DFT results

Q: What does r2SCAN give for HoAuSn (space group P63mc, No. 186)?
A: The ε2 at 3 eV excluding the intraband (Drude) term is 15 and the ε2 at 5 eV excluding the intraband (Drude) term is 7.9.

Q: What does r2SCAN give for ordered In0.75Al0.25N (space group Cm, No. 8)?
A: The orientation-averaged linear CTE (200 K) is 2.5 10⁻⁶/K, the orientation-averaged linear CTE (300 K) is 4.0 10⁻⁶/K, the orientation-averaged linear CTE (400 K) is 4.8 10⁻⁶/K, the orientation-averaged linear CTE (500 K) is 5.2 10⁻⁶/K, the orientation-averaged linear CTE (700 K) is 5.7 10⁻⁶/K and the orientation-averaged linear CTE (1000 K) is 5.9 10⁻⁶/K.

Task: estimate the r2SCAN result for TaFe2B2 (space group I4/mmm, No. 139).
Answer: elastic stiffness constant C11 375 GPa, elastic stiffness constant C12 257 GPa, elastic stiffness constant C13 107 GPa, elastic stiffness constant C33 491 GPa, elastic stiffness constant C44 176 GPa and elastic stiffness constant C66 256 GPa

Q: What does PBEsol+DMFT give for Ni4Mn3Fe (space group I4/mmm, No. 139)?
A: The maximum dynamically screened moment of a d shell in the paramagnetic state is 3.444 μ_B and the largest instantaneous d-shell magnetic moment is 3.618 μ_B.

Q: What does r2SCAN give for NaHS (space group I4/m, No. 87) (under biaxial strain of -2.4% in the (001) plane)?
A: The frequency of the lowest Γ-point optical mode (negative values denote imaginary frequencies) is 41.87 cm^-1, the average ε∞ is 3.382, the direction-averaged n(0) is 1.839 and the birefringence (ne − no) is -0.112.

Q: What does r2SCAN+rVV10 with HSE06 band edges give for the Ni3Sn4(100)/ZnGeN2(120) interface (remark: this method failed a lab check: a barrier's change between two metals on one substrate)?
A: The barrier height ΦBn is 1.36 eV and the barrier height ΦBp is 1.90 eV.

Q: What does r2SCAN give for VRuRh (space group P63/mmc, No. 194)?
A: The ε2 at 0.5 eV excluding the intraband (Drude) term is 37, the ε2 at 0.75 eV excluding the intraband (Drude) term is 27, the ε2 at 1 eV excluding the intraband (Drude) term is 50, the ε2 at 1.25 eV excluding the intraband (Drude) term is 39, the ε2 at 1.5 eV excluding the intraband (Drude) term is 53 and the ε2 at 2 eV excluding the intraband (Drude) term is 67.

Task: estimate the r2SCAN result for FeRuIr6 (space group P4/mmm, No. 123).
Answer: smallest iridium–iridium separation d_min 2.69 Å, closest Ru–Ir contact distance 2.69 Å and closest Fe–Ir contact distance 2.70 Å